{"formula": "TiTaNbW", "sg": "F-43m", "xc": "DFT (r2SCAN)", "remark": "metallic, and in good metals electrons carry most of the heat", "ratio of bulk modulus to shear modulus": 3.77, "compressional wave velocity [km/s]": 4.61, "transverse sound velocity [km/s]": 2.04, "v_m [km/s]": 2.30, "Debye temperature [K]": 266, "minimum phonon thermal conductivity [W/mK]": 0.73}